compound, symmetry, case, experiment, functional, remark, result
InSnSb, "P3m1, trigonal", -, -, r2SCAN, -, SC gap 0.28 meV; relative spread of the superconducting gap 30 %; London magnetic penetration depth 42 nm; coherence length ξ 500 nm; electronic specific heat coefficient γ including electron-phonon enhancement 4.1 mJ/(K² mol of formula units); spin-summed Fermi-level DOS 0.35 per eV per atom
alpha-quartz SiO2, P3221, C on O's site next to C on O's site, -, HSE06, C_O–C_O(-2) has rearranged away from the named sites, (1-/2-) charge transition level above the VBM 7.25 eV; (1-/2-) charge transition level below the CBM 0.54 eV
K2HfSi3O9, P63/m, -, -, HSE06, -, calculated energy gap 6.6 eV
Ba2CdAsP, "Ima2, orthorhombic", -, -, PET-OMat-S (machine-learned potential), -, volume per atom 33 A^3/atom
CePtIn, "P-62m, hexagonal", -, "band gap = 0 eV (a metal, no gap)", r2SCAN, -, calculated E_g^SOC 0.00 eV
LaYCoCu, "Amm2, orthorhombic", -, -, r2SCAN, -, 5d-projected local density of states at the Fermi level per eV per lanthanum atom 0.70; 4f-projected local density of states at the Fermi level per eV per lanthanum atom 0.088; 4d-projected local density of states at the Fermi level per eV per yttrium atom 0.70; 3d-projected local density of states at the Fermi level per eV per cobalt atom 0.35; 3d-projected local density of states at the Fermi level per eV per copper atom 0.063
LiCa2Si3(100) surface, "Pnnm, orthorhombic", half a layer of Li termination above Si, -, r2SCAN, -, work function φ 3.8 eV
Cu2Al2TeSe3, "C2, monoclinic", 300 K, -, r2SCAN, -, phononic part of the thermal conductivity 5.7 W/m·K; lattice thermal conductivity without isotope scattering 5.7 W/m·K; lattice thermal conductivity at a grain size of 100 nm 2.4 W/m·K; thermal diffusivity α (lattice only) 3.4 mm²/s; ρc_v 1.67 MJ/(m³ K); anharmonic phonon linewidth as a percentage of phonon frequency (weighted by heat capacity) 1.8